At the vdW-DF3-opt2 level, a neutral vacancy on the Sn sublattice in full-Heusler Ru2SnZr (32-atom cell) shows a density of states within about 0.4 eV of the Fermi energy of 0.639 states/eV per atom.